Computed values

monoclinic BiCdSe2I [C2/m] by r²SCAN shifted to the HSE06 gap + SOC -> n at 589 nm along the indicatrix axis 34° from the crystallographic c axis 3.60, 589 nm refractive index along an indicatrix axis inclined at 35° to a 4.16, b-axis refractive index at 589 nm 4.59
monoclinic HgPuV2O8 [C2/m] by DFT-r2SCAN -> size of the spin moment per plutonium atom with spin-orbit interaction included 3.35 μB, total spin magnetization with SOC 3.84 μB per formula unit